First-principles data

We ran r2SCAN + spin-orbit coupling on p-type conduction in Mg3CdS4 in P-43m, no. 215 and found that its Seebeck coefficient at 600 K (doping 1e+18 per cm³) is 781 μV/K, its Seebeck coefficient at 600 K (doping 1e+19 per cm³) is 582 μV/K, its Seebeck coefficient at 600 K (doping 1e+20 per cm³) is 385 μV/K and its Seebeck coefficient at 600 K (doping 1e+21 per cm³) is 198 μV/K.
When the hexagonal SrAg5 (0001)/tetragonal Cu2CdGeSe4 (103) interface is calculated with r2SCAN+rVV10 (remark: this method failed a lab check: work of separation), the work of separation is 1.33 J/m².
When CaThRh4 in F-43m is calculated with DFT (r2SCAN), the states at the Fermi level per eV per atom of its element (Ca 3d) is 0.13, the states at the Fermi level per eV per atom of its element (Th 6d) is 0.59, the states at the Fermi level per eV per atom of its element (Th 5f) is 0.092 and the states at the Fermi level per eV per atom of its element (Rh 4d) is 0.49.
When Sn3O4 in P21/c, no. 14 (-1.5% biaxial strain parallel to (100)) is calculated with hybrid DFT (HSE06), the calculated smallest direct gap is 2.640 eV.
We ran HSEsol on Nb2CuGe in P4/mmm, no. 123 and found that its lowest optical phonon at the zone centre (negative if imaginary) is 136.6 cm⁻¹.
When a (100) slab of Hf2Ta3VC6 in C2/m, no. 12 (9.4-Å-thick slab) is calculated with r2SCAN+SOC, the work function is 3.59 eV.
When KAlSiO4 in I-4, no. 82 (+3.6% biaxial strain parallel to (110)) is calculated with HISS, the calculated smallest direct gap is 7.025 eV.
We ran DFT (r2SCAN) on Hf(SO4)2 in Pnma, no. 62 and found that its energy above hull is 0.0 meV/atom, its cohesive energy is 5.24 eV/atom, its density is 4.82 g/cm³ and its formation energy with spin-orbit coupling is -2.054 eV/atom.
When LaRuPN in P4/nmm, no. 129 is calculated with DFT (r2SCAN), the states at the Fermi level per eV per atom of its element (La 5d) is 0.39, the states at the Fermi level per eV per atom of its element (La 4f) is 0.082, the states at the Fermi level per eV per atom of its element (Ru 4d) is 0.41, the states at the Fermi level per eV per atom of its element (P 3p) is 0.078 and the states at the Fermi level per eV per atom of its element (N 2p) is 0.10.
When substitutional Ru on the Si site in SiB3 in Imma, no. 74 is calculated with r2SCAN, against HSE06's band edges, the defect's donor level, below the conduction-band bottom is 1.76 eV, the defect's acceptor level, above the valence-band top is 2.14 eV and the defect's deepest level, from the nearer band edge is 0.42 eV.
We ran hybrid DFT (HSE06) on Ge4RuP4 in P1, no. 1 (-1.5% biaxial strain parallel to (001)) and found that its lowest optical phonon at the zone centre (negative if imaginary) is 141.4 cm⁻¹.
We ran HSEsol on B8 BeSe and found that its calculated least direct gap is 3.26 eV, its density is 5.09 g/cm³ and its energy above competing phases is 508 meV/atom. Experimentally, BeSe (sphalerite, F-43m) has a density of 4.315 g/cm³. Experimentally, BeSe (zincblende, F-43m) has a smallest direct gap of 5.5 eV (direct gap at zone centre).